formula, symmetry, functional, ρ [g/cm³], decomposition energy (negative if stable) [meV/atom], energy of cohesion [eV/atom]
N2SrTi, P4/nmm, DFT-r2SCAN, 4.68, -134, 5.62